Computed values

Q: What does r2SCAN with spin–orbit coupling give for CaSiP2 (C2/c)?
A: The spin-orbit-induced spin splitting in the valence band is 0.00 meV, the coefficient α of the SOC-induced valence-band spin splitting is 0.00 eV Å, the CB spin splitting is 0.00 meV and the conduction-band spin-splitting coefficient α is 0.00 eV Å.